First-principles data

Ta2Te3(20-1) (C2/m, monoclinic), Te-terminated, with Te and Te beneath by r²SCAN+rVV10 → vacuum work function 4.8 eV
In6N2P3Sb (Pm, monoclinic), biaxial ε∥ = -0.5%, (010) plane by DFT-HSE06 → mean density of states in a window of roughly ±0.4 eV centred on EF 0.057 states/eV per atom